DFT results

crystal, space group, method, result
Ca3EuBi2O, I4mm, r2SCAN+rVV10, formation energy -1.76 eV atom⁻¹
Ba6Au5As, "Immm, #71", r2SCAN, real part of the dielectric function at 633 nm -2.2; Im(ε) at 633 nm 9.3